Computed values

When Cs3FI2 (P-3m1) is calculated with BLYP, the volume is 51.3 Å^3/atom.
When Ca2Ir2Sn2B (C2/m) is calculated with r2SCAN meta-GGA, the perceptual lightness L* is 71, the a* value is 5, the CIELAB yellow-blue coordinate b* is -4 and the C* (CIELAB color) is 6.
When Sc3CoRh2Pt6 (C2/m) (-1.2% (001) biaxial strain) is calculated with r2SCAN meta-GGA, the density of states within about 0.4 eV of the Fermi energy is 0.633 states/eV per atom, the spin polarization P close to the Fermi level is -10.29 %, the highest spin magnetic moment among all atomic sites is 2.123 μB, the strain energy Es is 5.852 meV per atom and the ⟨σ∥⟩ (tension positive) is -5.281 GPa.
We ran HSE06 hybrid DFT on SrNb4O8 (Cm) and found that its computed bandgap energy is 0.00 eV.
We ran r2SCAN+rVV10 on Tl3PaGe2Te6 (C2/m) and found that its mh at 7° to the (001) plane normal is 0.50 m_e, its hole effective mass along [010] is 0.78 m_e and its mh at 7° to [100] is 0.81 m_e.
We ran r2SCAN meta-GGA on the MoAl12(1 1 0) surface (Im-3) (a half layer of Al termination above 2 Al and 2 Al) and found that its azimuthally averaged tensile surface stress is -0.4 N/m.
We ran r2SCAN+U on RbPuO4 (P21/c) and found that its volume is 16.9 Å^3/atom.
When Y2SiI2 (R-3m) is calculated with rev-vdW-DF2, the density of states within about 0.4 eV of the Fermi energy is 0.220 states/eV per atom.